Calculated properties

monoclinic Zn₃Se₂S in Cc, #9, V_Se, at (0.38, 0.25, 0.63), Wyckoff 4a by r2SCAN with HSE06 band edges (remark: further charges may be stable) => (+2/0) thermodynamic transition level above the valence band edge 1.42 eV, (+2/0) thermodynamic transition level below the conduction band edge 1.25 eV
monoclinic hafnia in P2₁/c, #14, Ti_Hf-Y_Hf associate by HSE06 hybrid DFT => (0/-1) thermodynamic transition level above the valence band edge 0.66 eV, (0/-1) thermodynamic transition level below the conduction band edge 5.02 eV, (-1/-2) thermodynamic transition level above the valence band edge 4.06 eV, (-1/-2) thermodynamic transition level below the conduction band edge 1.63 eV, (-2/-3) thermodynamic transition level above the valence band edge 5.54 eV, (-2/-3) thermodynamic transition level below the conduction band edge 0.15 eV
thortveitite (Sc2Si2O7) in C2/m, P on Si's site by r2SCAN with HSE06 band edges => (+1/0) thermodynamic transition level above the valence band edge 5.43 eV, (+1/0) thermodynamic transition level below the conduction band edge 0.96 eV
α-vanadium(V) oxide, Nb_V by r2SCAN+rVV10 with HSE06 band edges (remark: further charges may be stable) => (+3/0) thermodynamic transition level above the valence band edge 0.83 eV, (+3/0) thermodynamic transition level below the conduction band edge 2.43 eV
orthorhombic InAsS₃ in Cmc2₁, #36, V_S, at (0, 0.08, 0.34), Wyckoff 4a by r2SCAN+rVV10 with HSE06 band edges (remark: further charges may be stable) => (+2/0) thermodynamic transition level above the valence band edge 1.00 eV, (+2/0) thermodynamic transition level below the conduction band edge 0.50 eV, (0/-2) thermodynamic transition level above the valence band edge 1.09 eV, (0/-2) thermodynamic transition level below the conduction band edge 0.41 eV
beta-lithium orthotantalate, Oᵢ by r2SCAN with HSE06 band edges => (+2/+1) thermodynamic transition level above the valence band edge 0.43 eV, (+2/+1) thermodynamic transition level below the conduction band edge 5.78 eV, (+1/0) thermodynamic transition level above the valence band edge 1.27 eV, (+1/0) thermodynamic transition level below the conduction band edge 4.94 eV, (0/-2) thermodynamic transition level above the valence band edge 3.87 eV, (0/-2) thermodynamic transition level below the conduction band edge 2.34 eV
rhombohedral ZnTiF₆ (zinc hexafluorotitanate) in R-3, #148, S_F by HSE06 hybrid DFT (remark: further charges may be stable) => (+3/+1) thermodynamic transition level above the valence band edge 3.12 eV, (+3/+1) thermodynamic transition level below the conduction band edge 3.42 eV, (+1/0) thermodynamic transition level above the valence band edge 3.72 eV, (+1/0) thermodynamic transition level below the conduction band edge 2.83 eV, (0/-1) thermodynamic transition level above the valence band edge 4.67 eV, (0/-1) thermodynamic transition level below the conduction band edge 1.87 eV
cubic Ca₃Zn₃Te₂O₁₂ in Ia-3d, #230, N_O by DD-RSH-CAM => (+1/0) thermodynamic transition level above the valence band edge 2.62 eV, (+1/0) thermodynamic transition level below the conduction band edge 3.39 eV, (0/-1) thermodynamic transition level above the valence band edge 4.01 eV, (0/-1) thermodynamic transition level below the conduction band edge 2.00 eV
orpiment (arsenic(III) sulfide) in P2₁/c, #14, V_As, Wyck. 4e, frac. coords [0.38, 0.18, 0.01] by r2SCAN+rVV10 with HSE06 band edges => (+1/0) thermodynamic transition level above the valence band edge 1.07 eV, (+1/0) thermodynamic transition level below the conduction band edge 1.66 eV, (0/-1) thermodynamic transition level above the valence band edge 1.36 eV, (0/-1) thermodynamic transition level below the conduction band edge 1.36 eV, (-1/-3) thermodynamic transition level above the valence band edge 2.18 eV, (-1/-3) thermodynamic transition level below the conduction band edge 0.54 eV
monoclinic ZnSiAsP in Cc, #9, O_P by r2SCAN with HSE06 band edges => (+1/-1) thermodynamic transition level above the valence band edge 1.17 eV, (+1/-1) thermodynamic transition level below the conduction band edge 0.64 eV
orthorhombic LiB₁₃C₂ in Imma, #74, Al_C by r2SCAN with HSE06 band edges => (+1/0) thermodynamic transition level above the valence band edge 1.23 eV, (+1/0) thermodynamic transition level below the conduction band edge 2.16 eV, (0/-1) thermodynamic transition level above the valence band edge 2.27 eV, (0/-1) thermodynamic transition level below the conduction band edge 1.12 eV
AlN (aluminum nitride), Be_Al-Y_Al associate by HSE06 hybrid DFT (remark: the host may rearrange around Be_Al–Y_Al(+1)) => (+1/0) thermodynamic transition level above the valence band edge 0.32 eV, (+1/0) thermodynamic transition level below the conduction band edge 5.28 eV
AgMg2GaTe4 in I-42m, Ag on Mg's site by r2SCAN+rVV10 with HSE06 band edges => (0/-1) thermodynamic transition level above the valence band edge 0.57 eV, (0/-1) thermodynamic transition level below the conduction band edge 1.61 eV
antiperovskite Ca₃SnO, La_Ca by r2SCAN with HSE06 band edges => (+1/0) thermodynamic transition level above the valence band edge 0.37 eV, (+1/0) thermodynamic transition level below the conduction band edge 0.00 eV
monoclinic Ag₂CdGeTe₂Se₂ in C2, #5, F_Te by r2SCAN+rVV10 with HSE06 band edges => (+1/-1) thermodynamic transition level above the valence band edge 0.64 eV, (+1/-1) thermodynamic transition level below the conduction band edge 0.16 eV
tetragonal ordered MgSn₀.₅Ge₀.₅P₂ in I-4, #82, V_Ge by HSE06 hybrid DFT (remark: further charges may be stable) => (+2/0) thermodynamic transition level above the valence band edge 0.55 eV, (+2/0) thermodynamic transition level below the conduction band edge 1.73 eV, (0/-2) thermodynamic transition level above the valence band edge 1.85 eV, (0/-2) thermodynamic transition level below the conduction band edge 0.42 eV
monoclinic HgZn₂Te₃ in Cc, #9, Li_Zn, at (0.0, 0.25, 0.5), Wyckoff 4a by HSE06 hybrid DFT => (0/-1) thermodynamic transition level above the valence band edge 0.03 eV, (0/-1) thermodynamic transition level below the conduction band edge 1.41 eV
monoclinic zirconium dioxide in P2₁/c, #14, C_O-V_O associate by r2SCAN meta-GGA (remark: C_O–v_O(+6) may not be converged) => (+6/0) thermodynamic transition level above the valence band edge 1.82 eV
alpha-Al2O3 in R-3c, F on O's site next to Zn on Al's site by r2SCAN meta-GGA => (+1/0) thermodynamic transition level above the valence band edge 0.27 eV, (0/-2) thermodynamic transition level above the valence band edge 6.71 eV
delafossite AgScO₂, V_Ag by r2SCAN with HSE06 band edges => (0/-1) thermodynamic transition level above the valence band edge 0.07 eV, (0/-1) thermodynamic transition level below the conduction band edge 3.44 eV
monoclinic CdSiAsP in Cc, #9, V_As by r2SCAN with HSE06 band edges => (0/-1) thermodynamic transition level above the valence band edge 0.72 eV, (0/-1) thermodynamic transition level below the conduction band edge 1.09 eV, (-1/-2) thermodynamic transition level above the valence band edge 1.69 eV, (-1/-2) thermodynamic transition level below the conduction band edge 0.13 eV
CuAu-I ordered In₀.₅Ga₀.₅As in P-4m2, #115, Si_Ga by HSE06 hybrid DFT => (+1/0) thermodynamic transition level above the valence band edge 0.70 eV, (+1/0) thermodynamic transition level below the conduction band edge 0.00 eV
rhombohedral In₂(CN₂)₃ in R-3c, #167, In_N by HSE06 hybrid DFT => (+4/+2) thermodynamic transition level above the valence band edge 1.28 eV, (+4/+2) thermodynamic transition level below the conduction band edge 2.09 eV
monoclinic Bi₂(SeO₃)₂(SeO₄) in C2/c, #15, F_O, Wyckoff position 8f (0.21, 0.4, 0.02) by HSE06 hybrid DFT => (+1/0) thermodynamic transition level above the valence band edge 2.39 eV, (+1/0) thermodynamic transition level below the conduction band edge 2.60 eV, (0/-1) thermodynamic transition level above the valence band edge 3.11 eV, (0/-1) thermodynamic transition level below the conduction band edge 1.88 eV